DFT results

Formula	Space group	experiment	Functional	Result
Pd7In	Fm-3m	-	DFT-r2SCAN	energy above hull (E_hull) 13 meV atom⁻¹; atomisation energy per atom 4.13 eV atom⁻¹; total density of states (TDOS) at E_F 1.35 per eV per atom; bare linear specific-heat coefficient γ_b 25.44 mJ/(mol K²); crystallographic density D_x 11.59 g cm⁻³
Ca2PtSi2	P4/mbm	-	DFT-r2SCAN	energy above hull (E_hull) 81 meV atom⁻¹; atomisation energy per atom 4.64 eV atom⁻¹; total density of states (TDOS) at E_F 0.35 per eV per atom; bare linear specific-heat coefficient γ_b 4.15 mJ/(mol K²); crystallographic density D_x 5.56 g cm⁻³; ΔE_f with SOC -0.797 eV atom⁻¹
AuIn2	C2/m	AuIn2 (Fm-3m): Sommerfeld coefficient 3.15 mJ/(mol K²), density 10.3 g/cm³, formation enthalpy -18 kcal/mol, or -0.26 eV/atom (298.15 K)	DFT-r2SCAN	energy above hull (E_hull) 87 meV atom⁻¹; atomisation energy per atom 2.97 eV atom⁻¹; total density of states (TDOS) at E_F 0.31 per eV per atom; bare linear specific-heat coefficient γ_b 2.22 mJ/(mol K²); crystallographic density D_x 10.26 g cm⁻³; ΔE_f with SOC -0.236 eV atom⁻¹
Ag2CoH9Rb3	R-3m	-	DFT-r2SCAN	energy above hull (E_hull) 83 meV atom⁻¹; atomisation energy per atom 2.35 eV atom⁻¹; total density of states (TDOS) at E_F 0.19 per eV per atom; bare linear specific-heat coefficient γ_b 6.8 mJ/(mol K²); crystallographic density D_x 4.20 g cm⁻³
Ca3In2Mg3	P-62m	-	DFT-r2SCAN	energy above hull (E_hull) 99 meV atom⁻¹; atomisation energy per atom 2.28 eV atom⁻¹; total density of states (TDOS) at E_F 0.50 per eV per atom; bare linear specific-heat coefficient γ_b 9.44 mJ/(mol K²); crystallographic density D_x 2.97 g cm⁻³
Nb3Si4Y2	P4_12_12	-	DFT-r2SCAN	energy above hull (E_hull) 0.0 meV atom⁻¹; atomisation energy per atom 6.00 eV atom⁻¹; total density of states (TDOS) at E_F 0.37 per eV per atom; bare linear specific-heat coefficient γ_b 7.83 mJ/(mol K²); crystallographic density D_x 5.82 g cm⁻³
O4Pd3Sr	Pm-3n	-	DFT-r2SCAN	energy above hull (E_hull) 0.0 meV atom⁻¹; atomisation energy per atom 4.49 eV atom⁻¹; total density of states (TDOS) at E_F 0.14 per eV per atom; bare linear specific-heat coefficient γ_b 2.56 mJ/(mol K²); crystallographic density D_x 7.83 g cm⁻³
InNSc2Ti	P4/mmm	-	DFT-r2SCAN	energy above hull (E_hull) 29 meV atom⁻¹; atomisation energy per atom 5.14 eV atom⁻¹; total density of states (TDOS) at E_F 0.42 per eV per atom; bare linear specific-heat coefficient γ_b 4.90 mJ/(mol K²); crystallographic density D_x 5.30 g cm⁻³